First-principles data

With PBEsol, we obtain for the Ag-In-Bi compound Ag₄InBi (F-43m, No. 216) a unit cell volume (Z = 4) of 483.0 Å³.
With LDA, we obtain for NiSeS (P2₁3, No. 198) a unit cell volume of 177.4 Å³, a number of formula units Z of 4 and a volume per atom of 14.79 Å³.
With PBEsol, we obtain for cesium potassium calcium arsenide (CsKCa₂As₂) (P4mm, No. 99) a unit cell volume (6 atoms) of 205.3 Å³.
With non-SCC DFTB (tight binding), we obtain for low cristobalite (silica) a unit cell volume (12 atoms) of 162.2 Å³.